Calculated properties

We ran SOGGA on AlAuCa [P-62m] and found that its formation energy from the elements is -0.61 eV atom⁻¹.
As measured, MnNiO3 (R-3) has an ordered moment of 2.2 μB (for Mn, neutron diffraction) and an ordered moment of 1.8 μB (for Ni, neutron diffraction). When ilmenite-type MnNiO3 is calculated with HSE, the magnitude of the largest Mn magnetic moment within atomic spheres is 2.59 Bohr magnetons and the magnitude of the largest Ni magnetic moment within atomic spheres is 1.68 Bohr magnetons.
We ran r²SCAN on ZnAuNbTi [Pmmm] and found that its magnetic moment is 0.00 Bohr magnetons per atom.
We ran r²SCAN+rVV10 on 3R-NbS2 and found that its average on-site force constant of Nb is 262 N/m and its average on-site force constant of S is 160 N/m.
When CrIn2SbO8 [Cmmm] is calculated with r²SCAN+U, the hull distance is 103 meV per atom, the density ρ is 6.30 g cm⁻³ and the formation energy per atom including spin-orbit coupling is -1.728 eV atom⁻¹.
When Ru2Cs3OCl10 [I4/mmm] is calculated with r²SCAN+rVV10, the N_4d(EF) of Ru in states/(eV·Ru atom) is 2.30, the N_2p(EF) of O in states/(eV·O atom) is 0.001 and the N_3p(EF) of Cl in states/(eV·Cl atom) is 0.30.
When arsenic on the cadmium site in CdNaAs [Pnma] is calculated with r²SCAN with HSE06 band edges, the (+/0) thermodynamic transition level above the valence band edge is 0.23 eV and the donor ionization energy (+/0) is 0.00 eV.
When SnSiO3 [R-3] is calculated with r²SCAN+rVV10, the second-order elastic constant C11 is 270 GPa, the second-order elastic constant C12 is 75.7 GPa, the second-order elastic constant C13 is 9.2 GPa, the second-order elastic constant C33 is 26.3 GPa, the second-order elastic constant C44 is 23.8 GPa and the second-order elastic constant C14 is 4.9 GPa.
When α-YSF is calculated with r²SCAN, the formation energy from the elements is -3.35 eV atom⁻¹.
We ran r²SCAN on Hf4SiC2S [P-6m2] and found that its real part of the relative permittivity at 633 nm is -2.9 and its imaginary permittivity ε″ at 633 nm is 20.
We ran vdW-DF2 on ordered Ti3In0.5Ga0.5N [P4/mmm] (remark: doubtful: the average over energy may be far from the value at the Fermi level itself, and can even change the other way) and found that its DOS near EF (about ±0.2 eV) is 1.079 states/eV per atom.
When a Co (10-10) contact to antimonene monolayer is calculated with r²SCAN+rVV10 (remark: the sheet didn't stay whole), the unrelaxed separation energy per unit area is 3.105 J/m^2, the interface distance d is 1.822 angstrom, the WF of the contact is 4.806 eV and the vacuum level (VL) shift due to the added sheet is -0.434 eV.
When CuRh3Ca2 [R-3m] is calculated with r²SCAN, the plasma frequency is 3.49 eV, the RMS Fermi velocity is 3.49 ×10⁵ m/s, the interconnect figure of merit ρλ is 16.3 ×10⁻¹⁶ Ω m², the lowest plasma frequency ωp is 1.33 eV, the largest intraband plasma frequency is 4.17 eV and the electrical resistivity times electron mean free path (ρ·λ) for transport along the best axis is 11.7 ×10⁻¹⁶ Ω m².
When CdLiRbS2 [I-4m2] is calculated with DFT-LDA, the average electron effective mass is 0.23 m_0.
When strontium incorporated on the hafnium sublattice in o-HfO2 [Pca2_1] is calculated with PBE0, the metastable acceptor ionization energy (0/−) is 1.67 eV and the metastable (−/2−) thermodynamic transition level above the valence band edge is 1.46 eV.
When Ga2VTi3 [Cmmm] is calculated with r²SCAN, the lightness (L*) is 77, the CIELAB a* is 3, the b* (CIELAB color) is -1 and the C*ab is 3.